First-principles data

CrTa₃S₆ (space group P6₃22, No. 182) / r²SCAN+rVV10 / net magnetisation per formula unit: 3.03 μB